First-principles data

Within r2SCAN, Cu2V2Mo7S18 [C2/m, #12] is found to have a Wulff-averaged surface energy of 0.54 J/m2, a surface area fraction of the dominant form on the equilibrium crystal shape of 47 %, a Wulff shape flatness of 4.08, an elongation of the Wulff polyhedron of 1.01 and an E_f of a 5 nm nanoparticle of -0.821 eV atom⁻¹.

Within r2SCAN, Dy2Ga2Al [Immm, #71] is found to have a Wulff-averaged surface energy of 1.14 J/m2, a surface area fraction of the dominant form on the equilibrium crystal shape of 49 %, a Wulff shape flatness of 1.104, an elongation of the Wulff polyhedron of 1.1, a sphericity of the Wulff shape of 0.94 and an E_f of a 5 nm nanoparticle of -0.459 eV atom⁻¹.

Bi2Ge3Te6 [R-3m, #166] was studied in r2SCAN+D4, where its Wulff-averaged surface energy equals 0.23 J/m2, its surface area fraction of the dominant form on the equilibrium crystal shape equals 52 %, its Wulff shape flatness equals 2.62, its elongation of the Wulff polyhedron equals 1, its sphericity of the Wulff shape equals 0.78 and its E_f of a 5 nm nanoparticle equals -0.056 eV atom⁻¹.

CsLa3Hf4Sb2Te2O24 [P-3, #147] was studied in r2SCAN, where its Wulff-averaged surface energy equals 0.59 J/m2, its surface area fraction of the dominant form on the equilibrium crystal shape equals 67 %, its Wulff shape flatness equals 3.77, its elongation of the Wulff polyhedron equals 1 and its E_f of a 5 nm nanoparticle equals -2.607 eV atom⁻¹.

Within r2SCAN+rVV10, La3Mg2Si3 [P63/mcm, #193] (face: (0 0 1)) is found to have a Wulff-averaged surface energy of 0.96 J/m2, a surface area fraction of the dominant form on the equilibrium crystal shape of 29 %, a Wulff shape flatness of 1, an elongation of the Wulff polyhedron of 1.06, a sphericity of the Wulff shape of 0.93 and an E_f of a 5 nm nanoparticle of -0.318 eV atom⁻¹.